formula	case	method	largest shift of a host atom [Å]
D019 Ti$_{3}$Al	neutral interstitial nitrogen, 24-atom supercell	r2SCAN	0.053